ZrV3Ru4 (P4/mmm) | MACE-MPA-0 (machine-learned potential) | lowest zone-center optical phonon frequency (negative if imaginary): 89.44 1/cm